{"compound": "C14 TiZn2", "method": "PBE", "net moment [μB/formula unit]": 1.22}
{"compound": "CoMn2OS5", "space_group": "Cm", "method": "HSE12s", "remark": "another spin order may be lower", "net moment per formula unit [μB]": 5.02}
{"compound": "O25P6Sr10", "space_group": "P-6", "method": "HSE06", "total magnetization per formula unit [Bohr magnetons]": 0.00}
{"compound": "Cu2O4W", "space_group": "I4_1/amd", "method": "r2SCAN+U", "magnetic moment [μB/formula unit]": 0.00}
{"compound": "Ag2CdGeSe4", "space_group": "Pc", "method": "HSE06", "total spin moment per formula unit [μB]": 0.00}
{"compound": "Cl2Cs", "space_group": "R-3m", "method": "PBE", "magnetic moment [μB/formula unit]": 0.00}
{"compound": "AuK2P", "space_group": "Cmcm", "method": "r2SCAN+rVV10", "magnetic moment per formula unit [μB]": 0.00}
{"compound": "AlN2Zr4", "space_group": "Cmcm", "method": "r²SCAN", "magnetic moment per formula unit [μB]": 0.00}
{"compound": "CdRh4Te2Zn", "space_group": "I4/mmm", "method": "r²SCAN", "magnetic moment per formula unit [μB]": 0.00}
{"compound": "Mn2O8Tc3", "space_group": "R3m", "method": "r2SCAN+U", "total spin moment per formula unit [μB]": 0.00}
{"compound": "Li2Na3O4V", "space_group": "Pmn2_1", "method": "r²SCAN", "remark": "another spin order may be lower", "total magnetization per formula unit [Bohr magnetons]": 2.0}
{"compound": "Cu2LiO3V", "space_group": "Pnnm", "method": "r²SCAN", "magnetic moment [μB per formula unit]": 0.00}
{"compound": "CoO5Si2", "space_group": "Cccm", "method": "r2SCAN+U", "remark": "the magnetic order is undecided", "net moment per formula unit [μB]": 3.00}
{"compound": "CoMnTi2", "space_group": "P4/mmm", "method": "r²SCAN", "net moment per formula unit [μB]": 0.24}
{"compound": "LaP3O9", "space_group": "C2221", "method": "r2SCAN+rVV10", "total magnetic moment [μB per formula unit]": 0.00}
{"compound": "Ag2MgS2Se2Si", "space_group": "C2", "method": "r²SCAN", "magnetic moment [μB per formula unit]": 0.00}
{"compound": "CoNiAl2", "space_group": "Fm-3m", "method": "r²SCAN", "magnetic moment [μB per formula unit]": 1.22}
{"compound": "CaNb2O8Th", "space_group": "C2", "method": "r²SCAN", "magnetic moment [μB per formula unit]": 0.00}
{"compound": "NiSiO3", "space_group": "R3c", "method": "HSE06", "remark": "another spin order may be lower", "magnetic moment per formula unit [μB]": 2.0}
{"compound": "Fe2AsS3", "space_group": "P21", "method": "r²SCAN", "magnetic moment per formula unit [μB]": 1.00}
{"compound": "Ni3O7Zn", "space_group": "R-3", "method": "r2SCAN+U", "net moment per formula unit [μB]": 0.00}
{"compound": "MnRhIr6", "space_group": "Fmmm", "method": "PBEsol", "remark": "another spin order may be lower", "magnetic moment [μB per formula unit]": 1.92}
{"compound": "Ta12Sb3Se2", "space_group": "Cmmm", "method": "r²SCAN", "remark": "the magnetic order is undecided", "magnetic moment per formula unit [μB]": 0.00}
{"compound": "BiMnRb", "space_group": "P4/nmm", "method": "r²SCAN", "remark": "not the ground state", "net magnetic moment [μB/formula unit]": 4.98}